| compound | symmetry | functional | result |
|---|---|---|---|
| Cs2 Hf1 O4 | C2/c, monoclinic | HSEsol | unit cell volume 539.6 Å³; number of atoms in the cell 28 |
| Cu2 Mn1 Pt1 | P4/mmm, tetragonal | vdW-DF | unit cell volume 56.91 Å³; number of atoms in the cell 4 |
| Rh3SnBi | P-6m2 | r2SCAN+rVV10 | volume of the conventional unit cell 91.40 Å³; number of formula units Z 1; volume per atom 18.28 Å³ |
| Ge1 Te1 Ti1 | P4/nmm, tetragonal | DFT-PBEsol | volume of the conventional unit cell 112.6 Å³; number of formula units Z 2; volume per atom 18.77 Å³ |
| Co1 Hf2 V3 | R3̄m, rhombohedral | DFT-PBEsol | cell volume (hexagonal axes, Z = 3) 270.8 Å³; volume per atom 15.04 Å³ |
| Au2 Ni6 Pb11 Sn1 | Pm, monoclinic | DFT-r2SCAN | unit cell volume (20 atoms) 446.6 Å³ |
| Br4 Mg1 S2 | P2₁2₁2, orthorhombic | r2SCAN+rVV10 | volume of the unit cell (Z = 2) 431.5 Å³ |
| luzonite-type InGa₃P₄ | - | SCAN | cell volume (8 atoms) 171.4 Å³ |
| B1 In3 P4 | P4̄m2, tetragonal | DFT-PBEsol | unit cell volume 170.6 Å³; number of atoms in the cell 8 |
| Cd1 S2 Zn1 | P4̄m2, tetragonal | DFT-r2SCAN | volume of the conventional unit cell 89.25 Å³; number of formula units Z 1 |
| BiIn2AlSe6 | C2/c | r2SCAN+rVV10 | unit-cell volume (40 atoms) 1159 Å³ |
| Ag2 S1 Se4 Sr2 Zr1 | Cm, monoclinic | DFT-r2SCAN | volume of the conventional unit cell 498.6 Å³; number of atoms in the cell 20 |
| As4 B2 In5 Sb3 | R3m, rhombohedral | PET-OMAD-S (machine-learned potential) | conventional cell volume (hexagonal axes) 1097 Å³; number of formula units Z 3; volume per atom 26.11 Å³ |
| Al4 Au1 Cu1 | I422, tetragonal | DFT-r2SCAN | unit cell volume 190.5 Å³; number of formula units Z 2 |
| P3 Pd7 Sc1 Sr2 | I4̄m2, tetragonal | DFT-r2SCAN | unit-cell volume 464.6 Å³; number of atoms in the cell 26; volume per atom 17.87 Å³ |
| C2 Hg1 N2 Se2 | P2₁/c, monoclinic | HSE06+D3 | unit-cell volume 316.6 Å³; number of formula units Z 2; volume per atom 22.62 Å³ |
| H2 In2 O2 S1 Se1 | Pm, monoclinic | DFT-PBEsol | conventional cell volume (Z = 1) 129.3 Å³ |
| Y13Co2 | C2/m | DFT-r2SCAN | unit cell volume 904.5 Å³; number of atoms in the cell 30 |
| Rb2Hg(TeO3)2 | R-3m | DFT-HSE06 | cell volume (hexagonal axes) 646.1 Å³; number of formula units Z 3; volume per atom 19.58 Å³ |
| Ba1 Ge2 Pb1 Ru1 | I4mm, tetragonal | SevenNet-l3i5 (machine-learned potential) | unit cell volume 247.1 Å³; number of formula units Z 2 |
| C1 N1 Ti1 W1 | R3m, rhombohedral | PET-MAD-S 1.6 (machine-learned potential) | unit-cell volume (hexagonal axes) 121.0 Å³; number of atoms in the cell 12 |
| Ca1 Pb2 Sn1 Te4 | P4/mmm, tetragonal | MACE-MPA-0 (machine-learned potential) | unit-cell volume 274.1 Å³; number of atoms in the cell 8 |
| Cu1 In4 Ir1 Sr2 | Amm2, orthorhombic | r2SCAN+rVV10 | unit cell volume 380.7 Å³; number of atoms in the cell 16; volume per atom 23.79 Å³ |
| Ba1 N4 V2 | I4̄, tetragonal | DFT-r2SCAN | unit cell volume 246.4 Å³; number of formula units Z 2 |